With HSE06 hybrid DFT, we obtain for BF₁₀PSr (P6̄2m) a calculated band gap of 10.11 eV.

With r2SCAN+rVV10, we obtain for Ba₂InO₆V (P4mm) a calculated band gap of 2.15 eV.

Calculations on YAgOS (R-3m) with r2SCAN50 yield a calculated band gap of 4.68 eV.

Calculations on bismuth oxytelluride (Fmmm) with r2SCAN meta-GGA (remark: doubtful: the gap is so narrow that the bands may be crossed or inverted) yield a calculated band gap of 0.14 eV.

Calculations on Ca5Zr3F22 (P21212) with HSE06 hybrid DFT yield a calculated band gap of 7.78 eV.

Calculations on Co25Ni4 (I-43m) with r2SCAN meta-GGA yield a calculated band gap of 0.00 eV.

Calculations on Cr₂O (Pbcn) with HSE06 hybrid DFT yield a calculated band gap of 0.00 eV.

Calculations on MoPt₄ (I4/m) (-0.5% biaxial strain in the (001) plane) with mBEEF yield a calculated band gap of 0.00 eV.